Simulation summary

GGA-PBEsol predicts that LaIr2Si2 (I4/mmm) has a unit cell volume (Z = 2) of 172.4 Å³.
SevenNet-0 (machine-learned potential) predicts that BaAl2SnO6 (Imm2) has a unit cell volume (20 atoms) of 229.6 Å³.
r²SCAN gives PtPd4W (P2/m, #10) a unit cell volume of 90.06 Å³, a number of atoms in the cell of 6 and a volume per atom of 15.01 Å³.
r²SCAN+rVV10 gives cubic rubidium germanium bromide a unit cell volume (5 atoms) of 162.1 Å³.
GGA-PBEsol predicts that MgZn2O3 (P3m1) has a unit cell volume (6 atoms) of 71.12 Å³.
r²SCAN gives hexagonal lithium peroxide (P6_3/mmc, #194) a unit cell volume of 63.29 Å³, a number of atoms in the cell of 8 and a volume per atom of 7.911 Å³.
MACE-MPA-0 (machine-learned potential) predicts that InGaPBi (Cc) has a unit cell volume of 464.6 Å³ and a number of atoms in the cell of 16.
r²SCAN+rVV10 gives ZrSc2N2 (Immm, #71) a unit cell volume of 140.9 Å³, a number of formula units Z of 2 and a volume per atom of 14.09 Å³.
PET-OMat-S (machine-learned potential) gives AgNi3InBi (P-6m2) a unit cell volume (Z = 1) of 98.59 Å³.
r²SCAN gives Zr2Sc (C2/m, #12) a unit cell volume of 284.8 Å³, a number of formula units Z of 4 and a volume per atom of 23.73 Å³.
GGA-PBEsol predicts that Ga4CdSb4Se (Cm, #8) (remark: doubtful: it relaxed to a cell whose proportions differ from the given one's by over 8%) has a unit cell volume (Z = 2) of 570.3 Å³.
Stillinger-Weber (force field) predicts that Zn5SSe3Te (Imm2, #44) has a unit cell volume of 469.0 Å³, a number of formula units Z of 2 and a volume per atom of 23.45 Å³.
r²SCAN+U predicts that Fe2SrO4 (Cmmm, #65) has a unit cell volume (Z = 2) of 178.4 Å³.
r²SCAN+rVV10 gives CoMoB (Pnma, #62) a unit cell volume (12 atoms) of 120.1 Å³.
r²SCAN predicts that Ga5SiTe4 (I4/m, #87) has a unit cell volume (20 atoms) of 525.3 Å³.
GGA-PBEsol gives Y2SrSe4 (Fd-3m, #227) a unit cell volume of 1755 Å³ and a number of atoms in the cell of 56.
r²SCAN gives Co2Pa3 (R-3, #148) a unit cell volume (hexagonal axes) of 862.2 Å³, a number of formula units Z of 9 and a volume per atom of 19.16 Å³.
GGA-PBEsol gives germania (I4/m, #87) a unit cell volume (24 atoms) of 275.9 Å³.
r²SCAN gives Co2BaB2 (I4/mmm, #139) a unit cell volume of 149.3 Å³, a number of formula units Z of 2 and a volume per atom of 14.93 Å³.
GGA-PBEsol predicts that GeSnSTe (P2_1/m, #11) has a unit cell volume (8 atoms) of 197.5 Å³ and a volume per atom of 24.69 Å³.
SevenNet-0 (machine-learned potential) gives Sn4PdRhBa2 (Amm2, #38) a unit cell volume (16 atoms) of 443.6 Å³ and a volume per atom of 27.73 Å³.
GGA-PBEsol predicts that VTa4N5 (P-6m2, #187) has a unit cell volume (Z = 1) of 102.3 Å³.
r²SCAN gives AuAlS2 (I-42d) a unit cell volume of 332.2 Å³, a number of formula units Z of 4 and a volume per atom of 20.76 Å³.
GGA-PBEsol gives KAsO3 (R-3) a unit cell volume (hexagonal axes, 30 atoms) of 398.7 Å³.
OFR2 gives CaSr2Te3 (P-3m1, #164) a unit cell volume (6 atoms) of 207.4 Å³.
r²SCAN gives zinc chromate (P2/c, #13) a unit cell volume of 119.4 Å³, a number of atoms in the cell of 12 and a volume per atom of 9.949 Å³.
GGA-PBEsol gives A15 Mo3Ge a unit cell volume of 118.5 Å³ and a number of formula units Z of 2.
GGA-PBEsol gives CdCaSi (P4/nmm, #129) a unit cell volume of 134.7 Å³ and a number of formula units Z of 2.
r²SCAN gives PdPtRu3Si5 (P4mm, #99) a unit cell volume of 130.9 Å³ and a number of atoms in the cell of 10.
r²SCAN predicts that cesium hexafluorovanadate(V) (R-3, #148) has a unit cell volume (hexagonal axes, 24 atoms) of 407.5 Å³ and a volume per atom of 16.98 Å³.
CHGNet 0.3.0 (machine-learned potential) gives elpasolite cesium silver bismuth bromide a unit cell volume of 1513 Å³ and a number of formula units Z of 4.
PBE+U predicts that hafnium silicate (F-43m, #216) has a unit cell volume (Z = 4) of 565.5 Å³.